r2SCAN predicts that Y2CuGe (space group Amm2, no. 38) has a magnetic moment of 0.00 μB per formula unit.

AM05 gives Mn3HgTe4 (space group R3m, no. 160) (remark: not the ground state) a magnetic moment of 15.00 μB per formula unit.

HSE06 predicts that Mn3Sn (space group P63/mmc, no. 194) (remark: other calculations of this phase find no net moment) has a magnetic moment of 10.57 μB per formula unit.

HSE06 predicts that GeSi15C16 (space group P-42m, no. 111) has a magnetic moment of 0.00 μB per formula unit.

r2SCAN predicts that RbY2CuSe4 (space group Cmcm, no. 63) has a magnetic moment of 0.00 μB per formula unit.

r2SCAN gives Tl2InTaS5 (space group C2/m, no. 12) a magnetic moment of 0.00 μB per formula unit.

r2SCAN predicts that Cu(BF4)F (space group C2/c) has a magnetic moment of 0.00 μB per formula unit.

r2SCAN gives CaGa2AlON3 (space group P3m1, no. 156) a magnetic moment of 0.00 μB per formula unit.

r²SCAN+rVV10 gives Ga5AlO9 (space group P-3) a magnetic moment of 0.00 μB per formula unit.

r2SCAN predicts that Nb12Sn3Bi (space group Fm-3, no. 202) has a magnetic moment of 0.00 μB per formula unit.

r²SCAN+U+rVV10 predicts that CuNbO3F (space group P-1, no. 2) has a magnetic moment of 0.00 μB per formula unit.

r²SCAN+rVV10 predicts that Cu2InAlS4 (space group I-4, no. 82) has a magnetic moment of 0.00 μB per formula unit.